Eu2Pb in Pnma by DFT-r2SCAN => magnetic moment 0.00 μB/formula unit
orthorhombic GeHfNa2O5 in Cmc2_1, #36 by r2SCAN+rVV10 => M_tot 0.00 μB per formula unit
hexagonal O6Se2Si in P6_3mc, #186 by DFT-r2SCAN => magnetic moment per formula unit 0.00 μB
K4CdP2 in R-3m by r2SCAN+rVV10 => net magnetic moment 0.00 μB/formula unit
orthorhombic AlAsTe in Pnma, #62 by vdW-DF3-opt2 => magnetic moment 0.00 μB per formula unit
monoclinic Bi2In3S9Tl in P2_1/m, #11 by HSE06+D3 => magnetic moment 0.00 μB per formula unit
trigonal C4MoReW2 in P3m1, #156 by DFT-r2SCAN => magnetic moment 0.00 μB per formula unit
monoclinic As2Ba in Pc, #7 by DFT-r2SCAN => total magnetic moment per formula unit 0.00 μB
NiAsS in P21/c by DFT-r2SCAN => total spin moment 0.00 μB/formula unit
rhombohedral FeNi6 in R-3, #148 by r2SCAN+rVV10 => net moment 7.31 μB/formula unit
monoclinic BaMnO8Sb2 in C2/m, #12 by DFT-r2SCAN (remark: another spin order may be lower) => magnetic moment per formula unit 3.0 μB
trigonal Bi2SeTe2 in P-3m1, #164 by r2SCAN+D4 => total spin moment 0.00 μB per formula unit
Ti3Rh2Ag in P4/mmm by rev-vdW-DF2 (remark: another spin order may be lower) => net moment per formula unit 0.90 μB
hexagonal IrMg2Si in P6_3/mmc, #194 by DFT (LDA) => magnetic moment 0.00 μB/formula unit
orthorhombic As2ClO4Yb in Pnc2, #30 by DFT-r2SCAN (remark: the magnetic order is undecided) => total spin moment 1.00 μB/formula unit
KSr2TcO5 in Immm by DFT-r2SCAN => magnetic moment 0.00 μB per formula unit